{"compound": "BaMn2V2O8", "space_group": "No. 142", "method": "r2SCAN+U", "magnetization M [μB/atom]": 0.00}